DFT results

r²SCAN run on RuTi2Zn (P4/mmm, No. 123) finished: mean Bader basin volume (Ti) = 10.3 Å³, mean Bader basin volume (Ru) = 20.9 Å³, mean Bader basin volume (Zn) = 17.8 Å³
r²SCAN run on K2Ag2ThS4 (C2/m), +0.8% uniaxial strain along [100] finished: calculated smallest direct gap = 1.898 eV
PBEsol run on Ag6Cu2Zn (Fmmm, No. 69) finished: volume = 15 Å³/atom
vdW-DF-cx run on CuO4Ru (Cmmm, No. 65) finished: magnetic moment = 0.0 μB/atom
r²SCAN run on In3Pd2Sr2 (C2/m, No. 12) finished: elastic constant (C46) = 0.9 GPa
r²SCAN+rVV10 run on ScAs3Se6 (Pmn21) finished: volume = 25 Å³/atom
r²SCAN run on La2O4Sr (Pnma, No. 62) finished: bulk over shear modulus = 1.97, longitudinal sound speed = 4.84 km/s, transverse sound speed = 2.66 km/s, mean sound speed = 2.97 km/s, Debye temperature = 346 K, minimum lattice thermal conductivity = 0.87 W/(m K)
r²SCAN+rVV10 with HSE06 band edges run on NbGa3(001) (I4/mmm) contact to Si3N4(10-10) (P31c) (remark: this method failed a lab check: a barrier's change between two metals on one substrate) finished: electron barrier = 4.63 eV, hole barrier = 1.52 eV
r²SCAN run on I3K2Rb (P-3m1, No. 164) finished: static dielectric constant = 5
r²SCAN run on CdHg4Li2Mg (R-3m, No. 166) finished: states at Fermi level with spin-orbit coupling = 0.26 per eV per atom
PET-OMat-S+D3(BJ) (machine-learned potential) run on BaLi2Se2 (P-3m1, No. 164) finished: lowest optical phonon at the zone centre (negative if imaginary) = 97.55 cm⁻¹, mean lattice thermal conductivity at 300 K = 5.420 W/(m K), lattice thermal conductivity across the c axis at 300 K = 5.154 W/(m K), lattice thermal conductivity along the c axis at 300 K = 5.950 W/(m K), mean lattice thermal conductivity at 300 K with a single isotope of each element = 5.577 W/(m K)
r²SCAN+rVV10 run on Cl7PrZr (P-1, No. 2) finished: density = 3.20 g/cm³, energy above competing phases = 30 meV/atom
r²SCAN+rVV10 run on AuInSe2 (P-421m) finished: bulk over shear modulus = 2.86, longitudinal sound speed = 2.49 km/s, transverse sound speed = 1.22 km/s, mean sound speed = 1.37 km/s, Debye temperature = 136 K, minimum lattice thermal conductivity = 0.31 W/(m K)
r²SCAN+U run on CoF8LiNa4 (Cmmm, No. 65) finished: largest spin moment within a sphere = 3.14 μB
r²SCAN run on Sc4SeS2 (R-3m) finished: bulk modulus = 86 GPa
r²SCAN with HSE06 band edges run on alpha-magnesium sesquicarbide, B dopant on a C site, position 2a, x/a = 0, y/b = 0, z/c = 0 (remark: further charges may be stable) finished: transition level above valence band (0/-1) = 0.81 eV, transition level below conduction band (0/-1) = 1.61 eV
r²SCAN+rVV10 run on I6Pu2Tl (P-31m, No. 162) finished: distance to the next valence band of its spin = 0.40 eV, distance to the valence top of the other spin = 2.01 eV
r²SCAN run on NiPt3 (P4/mmm, No. 123), dilute solid solution of yttrium (remark: it replaces Pt; with a chemical potential of -0.03 eV for the replaced atom) finished: heat of solution from its element = -2.98 eV
r²SCAN run on Cu2PdPt (R3m, No. 160) finished: electrons per atom (filled shells, Pd 4d) = 9.4, band centre from the Fermi level (filled shells, Pd 4d) = -2.79 eV, electrons per atom (filled shells, Pt 5d) = 9.1, band centre from the Fermi level (filled shells, Pt 5d) = -3.49 eV, electrons per atom (filled shells, Cu 3d) = 9.8, band centre from the Fermi level (filled shells, Cu 3d) = -2.26 eV
r²SCAN+U run on CoCrO8P2 (P2_1/m, No. 11) finished: energy above hull = 36 meV/atom, density = 3.81 g/cm³
r²SCAN+rVV10 run on RbK2BiBr6 (R3) finished: energy above hull = 45 meV/atom, cohesive energy = 2.93 eV/atom, density = 3.61 g/cm³, formation energy with spin-orbit coupling = -1.476 eV/atom
r²SCAN run on AlPt6Zr (P4/mmm, No. 123) finished: elastic constant (C11) = 328 GPa, elastic constant (C12) = 193 GPa, elastic constant (C13) = 202 GPa, elastic constant (C33) = 330 GPa, elastic constant (C44) = 119 GPa, elastic constant (C66) = 113 GPa
r²SCAN+D3(BJ) run on HfS6SnZr (R3, No. 146), under an applied pressure of 1 GPa finished: lowest optical phonon at the zone centre (negative if imaginary) = 50.13 cm⁻¹
r²SCAN+rVV10 with HSE06 band edges run on silicon disulfide (SiS2) (P2_1/c, No. 14), Ti dopant on a Si site finished: zero phonon line (hole capture at charge -1) = 3.02 eV, relaxation energy (hole capture at charge -1) = 0.34 eV, mean phonon energy (hole capture at charge -1) = 49 meV, lower bound on the Huang Rhys factor (hole capture at charge -1) = 7.1, classical barrier to nonradiative capture (hole capture at charge -1) = 5.19 eV, emission peak if radiative (hole capture at charge -1) = 2.67 eV